Computed values

Within PBEsol, La4Pd3Rh (Cm) (Cc order) is found to have a V/N of 24.0 Å^3/atom.

L21 InAg₂Dy was studied in r2SCAN, where its position of the strongest Raman peak equals 90 1/cm.

Ga₂InSb₃ (Cc) was studied in the study of doping limits (r2SCAN+rVV10, against HSE06's band edges), where its n-type dopability limit below the conduction-band minimum (CBM) equals -0.34 eV and its lowest Fermi level attainable by p-type doping, referenced to the VBM equals -0.83 eV.

Within r2SCAN+U, WVMg₂O₆ (P2₁/c) is found to have a V_zz at the Mg nucleus of -1.79 ×10²¹ V/m², an EFG asymmetry (Mg) of 0.29, a magnitude of the Mg quadrupole coupling constant of 8.63 MHz, a highest zero-field quadrupole resonance frequency of the Mg nuclei of 2.55 MHz, a V_zz at the V nucleus of -5.60 ×10²¹ V/m² and an EFG asymmetry (V) of 0.94.